r²SCAN gives the (101) surface of HfZr2S [P42/n] an electron work function of 3.4 eV. r²SCAN predicts that the (100) surface of Zr2NbPd [P4/mmm] (ending in half a plane of Zr over NbPd) has an electron work function of 3.1 eV. GGA-PBEsol gives the (0001) AlB2-type magnesium diboride surface an electron work function of 3.5 eV. r²SCAN gives the (11-20) Sc6MnSb2 surface [No. 189] (outermost layer Sc, subsurface 2 Sc) an electron work function of 3.0 eV. r2SCAN+rVV10 gives the (001) Cu2GaAlTe4 surface [No. 82] (outermost layer Ga (out of CuGa), subsurface 2 Te) an electron work function of 4.7 eV. r²SCAN gives the (100) surface of Pd5Au2Te [I4/mmm] (4.1 Å film) an electron work function of 4.9 eV. r²SCAN gives the (0001) ErMg2 Laves phase surface (outermost layer half a layer of Mg, subsurface Er) an electron work function of 3.6 eV. r²SCAN gives the (100) BaAg3Al2 surface [No. 63] (outermost layer half a layer of BaAg, subsurface AgAl) an electron work function of 2.6 eV. r²SCAN gives the (101) surface of Rh2TiAl [I4/mmm] (ending in Ti over Rh) an electron work function of 3.0 eV. GGA-PBEsol gives the (20-1) surface of Cu2ZrTe3 [C2/m] an electron work function of 4.4 eV. LDA gives the (100) WRhNi6 surface [No. 139] (t_film = 7.3 Å) (remark: doubtful) an electron work function of 4.9 eV. r²SCAN predicts that the (101) SrCu3Si2 surface [No. 12] has an electron work function of 3.8 eV. r²SCAN predicts that the (100) LaBi3 surface [No. 139] (t_film = 4.7 Å) has an electron work function of 3.7 eV. r²SCAN predicts that the (210) surface of Ta3W [Pm-3n] has an electron work function of 4.1 eV. r²SCAN gives the (332) surface of CuAl2-type Ta2Ni [I4/mcm] (no spin) an electron work function of 4.3 eV. When the (321) surface of W (Im-3m) is measured, the work function is 4.52 eV ((321) face, 298 K, field emission). r²SCAN predicts that the (321) tungsten surface [No. 229] has an electron work function of 4.5 eV. r²SCAN predicts that the (331) TiV2W surface [No. 225] has an electron work function of 4.0 eV. BEEF-vdW gives the (0001) Ir2CoAl4 surface [No. 166] (t_film = 6.6 Å) an electron work function of 4.6 eV. r²SCAN gives the (113) SmCuSb2 surface [No. 129] an electron work function of 4.2 eV. GGA-PBEsol gives a (110) film of Zr3Fe2Rh (about 9 Å thick ({110} on the underlying cubic axes), with Co for the outermost Fe) an electron work function of 4.0 eV. r²SCAN gives the (10-10) NbWC2 surface [No. 194] an electron work function of 4.1 eV. r2SCAN+rVV10 predicts that the (101) LiEuSb surface [No. 62] (outermost layer Sb, subsurface 2 Eu) has an electron work function of 3.0 eV. r²SCAN predicts that the (0001) Zr2VMo3 surface [No. 166] (outermost layer Zr, subsurface V) has an electron work function of 3.4 eV. r²SCAN gives the (100) La2RuRh3P4 surface [No. 115] (outermost layer LaRuRhP2, subsurface LaRh2P2) an electron work function of 4.0 eV. r²SCAN gives the (001) YCoGa surface [No. 62] (outermost layer Y, subsurface Ga) an electron work function of 2.5 eV. r²SCAN predicts that the (01-18) Hf2Zr2CN3 surface [No. 166] has an electron work function of 2.4 eV. r²SCAN predicts that the (110) La5Ir4Sn10 surface [No. 127] (outermost layer La, subsurface 4 Sn) has an electron work function of 3.8 eV. r²SCAN predicts that the (10-14) BaNi2Ga surface [No. 166] (outermost layer Ni, subsurface BaGa) has an electron work function of 2.9 eV. r²SCAN gives the (001) surface of Y6P2Se3S [C2/m] (ending in half a plane of S over Y) an electron work function of 3.4 eV. r²SCAN predicts that the (10-11) surface of Zr5Ga2C3 [R-3m] (ending in Ga over Zr, Zr, C, C and Zr) has an electron work function of 3.4 eV. r²SCAN gives the (10-10) HfPtAl surface [No. 190] (outermost layer Hf, subsurface Hf and 2 Pt) an electron work function of 4.1 eV. r²SCAN predicts that the (100) C1b MnPtSn surface (outermost layer half a layer of Pt, subsurface MnSn) has an electron work function of 4.5 eV.